{"formula": "CuTlBr2", "sg": "I-42d", "xc": "r2SCAN+rVV10", "cell volume per atom [Å³/atom]": 26.7}
{"formula": "SnLi7", "sg": "R-3m", "xc": "DFT (PBE)", "formation energy from the elements [eV atom⁻¹]": -0.22}